Mg$_5$Al$_2$ intermetallic (Ibam) by r2SCAN -> unit cell volume 593.6 Å³, number of formula units Z 4
Y$_2$Fe$_2$CSn$_2$ (C2/m) by r2SCAN -> volume of the unit cell (14 atoms) 259.8 Å³, volume per atom 18.56 Å³